At the r²SCAN level, Y₂NiGe (yttrium nickel germanide) [#11] shows an abs(CQ) for Ge of 11.3 MHz and a Ge NQR frequency ν_NQR (highest line) of 1.87 MHz.
At the r2SCAN+U+rVV10 level, Rb₂KVCl₆ (rubidium potassium vanadium chloride) [#12] shows an abs(CQ) for K of 1.14 MHz, a K NQR frequency ν_NQR (highest line) of 0.593 MHz, a zz component of the V electric-field-gradient tensor in its principal axis system of 7.54 ×10²¹ V/m², a η of the EFG at V of 0.07, an abs(CQ) for V of 9.48 MHz and a V NQR frequency ν_NQR (highest line) of 2.03 MHz.
At the r2SCAN+U level, AgMgMnCl6 [P-31c] shows an abs(CQ) for Cl of 23.3 MHz and a Cl NQR frequency ν_NQR (highest line) of 13.4 MHz.
At the r²SCAN level, LaPd₂Al₃ intermetallic [#63] shows an abs(CQ) for Pd of 85.8 MHz and a Pd NQR frequency ν_NQR (highest line) of 25.7 MHz.